Calculated properties

Task: estimate the r2SCAN result for Cs3Te2OF10 (space group I4/mmm).
Answer: calculated lowest direct bandgap 0.55 eV and calculated fundamental gap including spin–orbit effects 0.44 eV

Task: estimate the r2SCAN result for AgPdO2 (space group Pmmm).
Answer: volume per atom 13.6 Å³/atom